Calculated properties

Ba6Al4(B6O13)(B6O14)(BO3)2 (space group P-1) by optB86b-vdW => unit-cell volume (114 atoms) 1427 Å³
PbCdSSe (space group R3m) by SevenNet-0 (machine-learned potential) => unit-cell volume (hexagonal axes) 312.5 Å³, number of atoms in the cell 12
RaCa3Ti4O12 (space group P4/mmm) by r2SCANh => unit cell volume (20 atoms) 236.2 Å³
Fr3RbCu4 (space group Pmmm) by DFT-HSE06 => unit cell volume 348.5 Å³, number of atoms in the cell 8